Within DFT (PBEsol), PdAuAl$_{2}$ in P$\bar{3}$m1, trigonal (remark: doubtful: two programs disagree under PBEsol) is found to have an elastic stiffness c33 of 220.5 GPa.

Within DFT (r2SCAN), NaSr3Pd in I4mm is found to have an elastic stiffness c33 of 17.94 GPa, an elastic stiffness c44 of 6.70 GPa, a polycrystalline Poisson's ratio ν (Hill average) of 0.259, a polycrystalline longitudinal elastic wave velocity v$_{l}$ of 2.945 km/s, an aggregate shear-wave velocity V$_{S}$ of 1.680 km/s and a Θ$_{D}$ (elastic) of 157.8 K.

Y$_{2}$TeH$_{4}$ in R$\bar{3}$m, rhombohedral was studied in DFT (r2SCAN), where its elastic stiffness c33 equals 172.1 GPa, its elastic stiffness c44 equals 45.80 GPa, its polycrystalline Poisson's ratio ν (Hill average) equals 0.208, its polycrystalline longitudinal elastic wave velocity v$_{l}$ equals 5.369 km/s, its aggregate shear-wave velocity V$_{S}$ equals 3.261 km/s and its Θ$_{D}$ (elastic) equals 446.8 K.

Au$_{6}$NiBi in P4/mmm, tetragonal was studied in HSE03, where its elastic stiffness c33 equals 131.2 GPa, its elastic stiffness c44 equals 14.83 GPa, its polycrystalline Poisson's ratio ν (Hill average) equals 0.446, its polycrystalline longitudinal elastic wave velocity v$_{l}$ equals 2.900 km/s, its aggregate shear-wave velocity V$_{S}$ equals 0.904 km/s and its Θ$_{D}$ (elastic) equals 116.6 K.

Within DFT (PBEsol), AgNa$_{2}$YCl$_{6}$ in R3, rhombohedral is found to have an elastic stiffness c33 of 37.39 GPa, an elastic stiffness c44 of 7.27 GPa, a polycrystalline Poisson's ratio ν (Hill average) of 0.382, a polycrystalline longitudinal elastic wave velocity v$_{l}$ of 3.568 km/s, an aggregate shear-wave velocity V$_{S}$ of 1.562 km/s and a Θ$_{D}$ (elastic) of 179.6 K.

Y$_{4}$IrNi$_{3}$ in I4/mmm, tetragonal was studied in DFT (PBEsol), where its elastic stiffness c33 equals 159.2 GPa, its elastic stiffness c44 equals 39.84 GPa, its polycrystalline Poisson's ratio ν (Hill average) equals 0.331, its polycrystalline longitudinal elastic wave velocity v$_{l}$ equals 4.446 km/s, its aggregate shear-wave velocity V$_{S}$ equals 2.235 km/s and its Θ$_{D}$ (elastic) equals 280.7 K.

VMo4 in R-3m was studied in DFT (PBEsol), where its elastic stiffness c33 equals 398.3 GPa, its elastic stiffness c44 equals 142.0 GPa, its polycrystalline Poisson's ratio ν (Hill average) equals 0.302, its polycrystalline longitudinal elastic wave velocity v$_{l}$ equals 6.630 km/s, its aggregate shear-wave velocity V$_{S}$ equals 3.530 km/s and its Θ$_{D}$ (elastic) equals 477.9 K.

Within r2SCAN0, half-Heusler ZrNiSn in F-43m is found to have an elastic stiffness c33 of 276 GPa, an elastic stiffness c44 of 81.4 GPa and an elastic stiffness c66 of 81.4 GPa.

LaPtGe$_{2}$Sn in I4mm, tetragonal was studied in DFT (PBEsol), where its elastic stiffness c33 equals 137.9 GPa, its elastic stiffness c44 equals 23.46 GPa, its polycrystalline Poisson's ratio ν (Hill average) equals 0.371, its polycrystalline longitudinal elastic wave velocity v$_{l}$ equals 3.842 km/s, its aggregate shear-wave velocity V$_{S}$ equals 1.738 km/s and its Θ$_{D}$ (elastic) equals 209.3 K.

Within rVV10, Hf2Ti2SSe7 in P3m1 is found to have an elastic stiffness c33 of 41.32 GPa, an elastic stiffness c44 of 11.90 GPa and a polycrystalline Poisson's ratio ν (Hill average) of 0.241.

MnSiO$_{3}$ clinopyroxene was studied in optB88-vdW, where its elastic stiffness c33 equals 237 GPa, its elastic stiffness c44 equals 53.5 GPa and its elastic stiffness c66 equals 40.3 GPa.

Within RPBE, cubic AlP is found to have an elastic stiffness c33 of 122 GPa, an elastic stiffness c44 of 60.0 GPa and an elastic stiffness c66 of 60.0 GPa.